| formula | symmetry | functional | shear modulus G [GPa] | tensile modulus [GPa] | Poisson ratio (ν) | calculated density [g/cm3] | bulk modulus [GPa] | AU |
|---|---|---|---|---|---|---|---|---|
| Nb1 Rh2 Zr3 | #123 | r2SCAN meta-GGA | 34.1 | 95.2 | 0.40 | 8.57 | 155 | 4.4 |